DFT results

formula; space group; system; functional; remark; result
Y3IrO7; Cmcm; -; r2SCAN; -; energy of formation -2.94 eV per atom
In5PdY; P4/mmm, no. 123; -; r2SCAN; metallic, and in good metals electrons carry most of the heat; "bulk over shear modulus 2.48; longitudinal sound speed 3.73 km/s; transverse sound speed 1.91 km/s; mean sound speed 2.14 km/s; Debye temperature 223 K; minimum lattice thermal conductivity 0.51 W/(m K)"
CaZnSiTe4; I-4; -; PBEsol; -; "transverse speed of sound in a polycrystal 1.154 km/s; elastic Debye temperature 121.4 K"
CuCr4GeS8; F-43m; -; r2SCAN; -; "mean Bader charge (Cu) 0.59 e; mean Bader charge (Cr) 1.40 e; mean Bader charge (Ge) 1.11 e; mean Bader charge (S) -0.91 e"
Ag2HfTiO5; I4/mmm; -; r2SCAN; -; net moment 0.00 μB per atom
SnMgAsP; I2_12_12_1, no. 24; at a temperature of 300 K; r²SCAN+rVV10; -; "cubic forces at classical thermal displacements percent of harmonic 19; four phonon percent of heat carrying phonons scattering 9; tunnelling percent of conductivity 1"
Hf2N2Se; P6_3/mmc, no. 194; -; r2SCAN; -; "electron Frohlich coupling 0.738; electron polaron binding 42 meV; electron polaron mass 0.49 m_e; hole Frohlich coupling 0.735; hole polaron binding 42 meV; hole polaron mass 0.50 m_e"
XA-type AlCoTi2; -; -; PBEsol+DMFT; -; "largest lasting moment of a d shell in the paramagnet 1.178 μB; largest instantaneous moment of a d shell 1.933 μB; mass enhancement of the quasiparticles 1.987"
CuMnS4; P21/c; -; r²SCAN+SOC; -; orbital moments (spins along b, Cu) 0.015 μB
AlMnCo2; Fm-3m, no. 225; at a temperature of 600 K; r2SCAN; -; "median free path (heat carriers) 23 nm; median speed (heat carriers) 3.6 km/s; median lifetime (heat carriers) 5.9 ps"
Sr2MnPtO6; I4/m; -; r²SCAN+U; -; "plasma frequency 2.35 eV; rms Fermi velocity 2.99 ×10⁵ m/s; resistivity times mean free path 33.6 ×10⁻¹⁶ Ω m²; lowest plasma frequency 1.09 eV; highest plasma frequency 3.77 eV; resistivity times mean free path along best axis 15.6 ×10⁻¹⁶ Ω m²"
Pd5ZnSb; P4/mmm; -; r2SCAN; -; "quadrupole coupling size (Sb) 80.5 MHz; highest NQR line (Sb) 24.2 MHz"
Hf2PbSrO6; Imm2, no. 44; -2% axial strain in the [001] direction; r2SCAN; -; volume 13.7 Å³ per atom
Ag7Ga2; P-31m; -; r2SCAN; -; states at the Fermi level 0.29 per eV per atom
BaY2S4; Pnma; neutral S vacancy, site 4c at 0.48 0.25 0.28, S-rich; r²SCAN+rVV10; -; unrelaxed formation energy 5.15 eV
RhCoTe6; R-3, no. 148; -; r2SCAN; -; "mean Bader charge (Co) 0.10 e; mean Bader charge (Rh) -0.23 e; mean Bader charge (Te) 0.02 e"
ZnSe; -; titanium interstitial defect; DD-RSH-CAM; further charges may be stable; "zero phonon line (hole capture at charge +1) 2.30 eV; emission peak if radiative (hole capture at charge +1) 1.86 eV"
MoSc3O6; R-3, no. 148; -; r²SCAN+U; -; "electrons per atom (filled shells, Sc 3d) 1.2; band centre from the valence band top (filled shells, Sc 3d) -4.08 eV; electrons per atom (filled shells, Mo 4d) 4.1; band centre from the valence band top (filled shells, Mo 4d) -2.71 eV; electrons per atom (filled shells, O 2p) 5.0; band centre from the valence band top (filled shells, O 2p) -3.70 eV"
Ta2Co3Si; P63/mmc; -; r2SCAN; -; "field gradient Vzz (Ta) -3.73 ×10²¹ V/m²; field gradient's asymmetry (Ta) 0.00; quadrupole coupling size (Ta) 286 MHz; highest NQR line (Ta) 61.2 MHz; field gradient Vzz (Co) -1.29 ×10²¹ V/m²; field gradient's asymmetry (Co) 0.86"
La2Rh2Ir3B4; Fmmm; -; r2SCAN; -; "unscreened plasma energy of free electrons 2.81 eV; least unscreened plasma energy over polarisations 1.90 eV; lowest plasmon 19.59 eV; sunlight absorbed by an opaque piece 49 %; daylight through a 10 nm film 26 %; width of hyperbolic range 0.00 eV"
SnGaCa; P6_3/mmc, no. 194; -; r²SCAN+SOC; The undoped crystal's own electrons and holes change the coefficient by 10 μV/K or more up to 10²⁰ per cm³ at 300 K, up to 10²⁰ at 600 K and up to 10²¹ at 900 K, and the second set's often at heavier doping and lower temperature too. Those values, of which some even have their sign reversed, hang on the overlap, and on giving electrons and holes the same relaxation time. r2SCAN can close a real gap. HSE06 gives these bands no gap; "undoped conductivity over relaxation time (a, 300 K) 50 ×10¹⁸ per Ω m s; undoped conductivity over relaxation time (a, 600 K) 53 ×10¹⁸ per Ω m s; undoped conductivity over relaxation time (a, 900 K) 56 ×10¹⁸ per Ω m s; undoped conductivity over relaxation time (c, 900 K) 75 ×10¹⁸ per Ω m s"
Mo2VSe2Te4; P3m1; Sb substituting for Se (site 1 of 2), 1 in 8; r²SCAN+rVV10; -; "lattice constant a 3.528 Å; lattice constant c 20.79 Å; mean distance from the doped site to its 3 nearest neighbours 2.716 Å; change in volume per atom 0.860 %"
Sc2CdO; R3m, no. 160; -; HSE06; doubtful: it includes the strain energy of another functional's geometry; energy of formation -1.56 eV per atom
rocksaline MoMgN2; -; negative charge carriers (e⁻); HSE06+SOC; -; "Seebeck coefficient at 300 K (doping 1e+18 per cm³) -598 μV/K; Seebeck coefficient at 300 K (doping 1e+19 per cm³) -400 μV/K; Seebeck coefficient at 300 K (doping 1e+20 per cm³) -202 μV/K; Seebeck coefficient at 300 K (doping 1e+21 per cm³) -41 μV/K"
InAlGa4N6; Cmmm, no. 65; +0.8% axial strain in the [001] direction; HSE06; -; volume 9.8 Å³ per atom
Ga2RbCsAs2O7; Imm2, no. 44; -; r2SCAN; -; "electrons per atom (filled shells, Ga 4p) 0.8; band centre from the valence band top (filled shells, Ga 4p) -3.76 eV; electrons per atom (filled shells, As 4s) 1.3; band centre from the valence band top (filled shells, As 4s) -6.88 eV; electrons per atom (filled shells, As 4p) 1.8; band centre from the valence band top (filled shells, As 4p) -3.55 eV"
film of cubic ScPtSb(110) on orthorhombic FeSe2(001); -; -; r²SCAN+rVV10; -; "work of separation 1.46 J/m²; shortest distance across 2.52 Å; interface dipole -0.712 eV"
Ca6CdMnO8; P4/mmm; -; r²SCAN+U; -; net moment 0.00 μB per atom
Gd5La3O12; I2_12_12_1, no. 24; -; r2SCAN; -; "energy above hull 14 meV/atom; cohesive energy 6.99 eV/atom; density 6.94 g/cm³"
Pt5Ta4Mg; P4/mmm, no. 123; -; r2SCAN; -; "field gradient Vzz (Mg) 0.11 ×10²¹ V/m²; field gradient's asymmetry (Mg) 0.00; quadrupole coupling size (Mg) 0.511 MHz; highest NQR line (Mg) 0.153 MHz"
C6H16CdN2O11; C2/c, no. 15; -; r²SCAN+rVV10; -; "electron mass (along b) 4.3 m_e; electron mass (along a) 8.4 m_e"
GaIrV6; Pm-3, no. 200; -; r2SCAN; -; "plasma frequency 2.99 eV; rms Fermi velocity 2.21 ×10⁵ m/s; resistivity times mean free path 13.8 ×10⁻¹⁶ Ω m²"